DFT results

1. SrZnMnF6 (P312): r²SCAN+U quadrupole coupling size (Zn) 1.82 MHz, highest NQR line (Zn) 0.547 MHz, field gradient Vzz (Mn) 1.65 ×10²¹ V/m², field gradient's asymmetry (Mn) 0.00, quadrupole coupling size (Mn) 13.2 MHz, highest NQR line (Mn) 3.96 MHz
2. Ca5 Y1 (Cm): r2SCAN meta-GGA largest spin moment within a sphere 0.37 μB